Calculations on ordered Mg0.25Zn0.75O (C2/m, monoclinic) with r2SCAN meta-GGA yield a unit cell volume (32 atoms) of 396.5 Å³.